Computed values

DFT-HSE06 gives Na2Se2O7 (space group Pnma) a unit cell volume (44 atoms) of 757.2 Å³.